MnRhBi [F-43m] was studied in HSE03, where its cell volume equals 248.3 Å³ and its number of atoms in the cell equals 12. Within HISS, Ba2Ag4InSi3 [P-4m2] is found to have a cell volume (10 atoms) of 231.1 Å³ and a volume per atom of 23.11 Å³. Within LDA, NiCu3 [I4/mmm] is found to have a cell volume (Z = 2) of 84.54 Å³. Within PBEsol, MgCdZn2Te4 [Cm] is found to have a cell volume (16 atoms) of 493.2 Å³. Within r2SCAN, Sc4IrSb [P21/m] is found to have a cell volume (Z = 2) of 256.3 Å³. Within PBE+U, CuFe3O2F6 [P21/c] is found to have a cell volume of 285.4 Å³ and a number of formula units Z of 2. ZnRuAs [P4/nmm] was studied in PBEsol, where its cell volume equals 93.70 Å³ and its number of formula units Z equals 2. Within r2SCAN, RuMo2Se4 [P-1] is found to have a cell volume of 304.8 Å³, a number of atoms in the cell of 14 and a volume per atom of 21.77 Å³. Within LDA, Sr2ZrRuO6 [P4/mbm] is found to have a cell volume of 247.2 Å³ and a number of formula units Z of 2. TiO(C4O4) [P1] was studied in r²SCAN+rVV10, where its cell volume equals 113.3 Å³ and its number of atoms in the cell equals 10. Within r2SCAN, TiNi2 [Fd-3m] is found to have a cell volume of 293.5 Å³, a number of formula units Z of 8 and a volume per atom of 12.23 Å³. Within r2SCAN, Ta4V8H5 [P-6m2] is found to have a cell volume of 193.6 Å³, a number of atoms in the cell of 17 and a volume per atom of 11.39 Å³. Within revPBE, cubic Sc3In is found to have a cell volume (4 atoms) of 95.32 Å³. Mn5Ni [Amm2] was studied in r2SCAN, where its cell volume (Z = 2) equals 160.9 Å³. NiCu6Sn [Pmmn] was studied in r2SCAN, where its cell volume (Z = 6) equals 610.6 Å³ and its volume per atom equals 12.72 Å³. BaSr2Cu3O6 [C2/m] was studied in MACE-MPA-0 (machine-learned potential), where its cell volume (24 atoms) equals 343.0 Å³. In2AsP [P3m1] was studied in PBEsol, where its cell volume equals 321.7 Å³ and its number of formula units Z equals 3. Ti4NiZn [P4/mmm] was studied in PET-OMat-S (machine-learned potential), where its cell volume equals 92.89 Å³, its number of formula units Z equals 1 and its volume per atom equals 15.48 Å³. Nb2AlC MAX phase [P63/mmc] was studied in r2SCAN, where its cell volume equals 116.5 Å³, its number of atoms in the cell equals 8 and its volume per atom equals 14.56 Å³. Within r²SCAN+D3(BJ), TiSeTe [P21/m] is found to have a cell volume of 148.3 Å³, a number of formula units Z of 2 and a volume per atom of 24.72 Å³. CsNaLu2O4 [R-3m] was studied in HSE06, where its cell volume (hexagonal axes) equals 370.1 Å³, its number of atoms in the cell equals 24 and its volume per atom equals 15.42 Å³. TiICl2 [P-1] was studied in r²SCAN+U+rVV10, where its cell volume equals 234.8 Å³ and its number of atoms in the cell equals 8. Within LDA, MoP [P63/mmc] is found to have a cell volume of 55.67 Å³, a number of atoms in the cell of 4 and a volume per atom of 13.92 Å³. In4AlSb2As3 [R3m] was studied in r²SCAN+D3(BJ), where its cell volume (hexagonal axes) equals 886.1 Å³, its number of atoms in the cell equals 30 and its volume per atom equals 29.54 Å³.